First-principles data

1. PbRb<sub>2</sub>O<sub>3</sub> (Cmc2<sub>1</sub>): r2SCAN rms vibrational amplitude of rubidium along a single axis at T = 0 K 0.052 Å, rms vibrational amplitude of lead along a single axis at T = 0 K 0.033 Å, rms vibrational amplitude of oxygen along a single axis at T = 0 K 0.070 Å